| Formula | Space group | Theory | Result |
|---|---|---|---|
| PrMo2Si2C | P4/mmm | DFT (PBEsol) | resistivity ρ at 300 K 41.8 uOhm cm |
| AlIrCoV | F$\bar{4}$3m, cubic | DFT (r2SCAN) | wavelength at the reflectance minimum 400 nm; reflectance at the local minimum of the reflection spectrum 56 % |
| Ga$_{2}$ScLa | Cmmm, orthorhombic | PET-MAD-S 1.6 (machine-learned potential) | average volume per atom 22.4 Å3/atom |
| SnRhAuSe$_{3}$ | Cmcm, orthorhombic | DFT (r2SCAN) | CIELAB lightness L* 72; color coordinate a* 4; b* coordinate in CIELAB colour space 0.00; C* 4 |